Computed values

When Pt₃Pd₅ intermetallic (R-3m) is calculated with DFT-PBEsol (remark: without LO-TO splitting), the highest Γ-point phonon frequency is 238 cm-1.